First-principles data

At the DFT-HSE06 level, In2TeSe (P4mm) shows a theoretical E_gap of 0.00 eV.

According to DFT-r2SCAN, a (101)-oriented surface of MnPt4Zn3 (I4/mmm) (terminated by half a plane of Zn, with Pt, Zn, Pt and Mn beneath) has a surface energy per unit area of 1.91 J/m2.

At the DFT-r2SCAN level, Ti6Ni5Zn (C2/m) shows an E_f of -0.33 eV per atom.

According to DFT-r2SCAN, Ir2Te3 (R-3c) has a R at λ = 450 nm of 51 %, a R at λ = 550 nm of 47 %, a R at λ = 633 nm of 46 % and a R at λ = 650 nm of 47 %.